DFT results

Formula & Symmetry & Functional & Mean electron mass [electron masses] \\
\hline
CuPt-ordered Ga2PAs & R3m & GGA-PBEsol & 0.08 \\